Computed values

Formula & Symmetry & Method & Result \\
\hline
Bi₂RhCoZr₂ & I-42d & DFT (PBE) & volume of the unit cell 509.5 Å³; number of formula units Z 4; volume per atom 21.23 Å³ \\
Al₄Ir₂Co & C2/m & r2SCAN meta-GGA & volume of the unit cell 202.0 Å³; number of formula units Z 2 \\